Calculated properties

TaCoSi in Pnma was studied in r2SCAN, from the Fermi surface, where its mean plasma frequency equals 1.48 eV.
Y3Rh2Si3 in Cmcm was studied in r2SCAN+rVV10, from the Fermi surface, where its mean plasma frequency equals 2.30 eV.
Within r2SCAN, from the Fermi surface, V3Fe5H in P4/mmm is found to have a mean plasma frequency of 3.60 eV.
LiSr2GeN2 in P21/m was studied in r2SCAN+rVV10, from the Fermi surface, where its mean plasma frequency equals 2.65 eV.